Computed values

## Ag2MnSnTe4 in Pmn21
r2SCAN+rVV10 results
cell volume V: 517.4 Å³
number of formula units Z: 2
volume per atom: 32.34 Å³

## La3AsTe3 in P213
r2SCAN+rVV10 results
unit cell volume: 863.0 Å³
number of formula units Z: 4

## CuBS2 in I-42d
PBE results
unit cell volume: 228.6 Å³
number of formula units Z: 4

## PbTiO4 in I41md
r2SCAN+rVV10 results
cell volume V: 289.2 Å³
number of atoms in the cell: 24

## WO3 in P21/c
LDA results
conventional cell volume: 200.6 Å³
number of atoms in the cell: 16

## NaScAsPO7 in P1
HSE06 results
volume of the unit cell: 137.4 Å³
number of formula units Z: 1
volume per atom: 12.49 Å³

## CuNiF5 in Cc
r2SCAN+U results
unit cell volume: 304.4 Å³
number of atoms in the cell: 28

## Pt6CoNiGe4Si4 in Cm
PBE results
volume of the unit cell: 487.9 Å³
number of atoms in the cell: 32
volume per atom: 15.25 Å³